First-principles data

r²SCAN with spin–orbit coupling predicts that n-type conduction in strontium bismuth vanadium oxide (Sr2BiVO6) [Cmc21, no. 36] has a S at carrier concentration 1e+18 cm⁻³ and T = 600 K of -678 μV/K, a S at carrier concentration 1e+19 cm⁻³ and T = 600 K of -480 μV/K, a S at carrier concentration 1e+20 cm⁻³ and T = 600 K of -282 μV/K and a S at carrier concentration 1e+21 cm⁻³ and T = 600 K of -91 μV/K.